optB88-vdW run on RuCu in Pm-3m finished: DOS within ~0.2 eV of E_F = 1.458 states/eV per atom, average Fermi velocity = 3.398 10⁵ m/s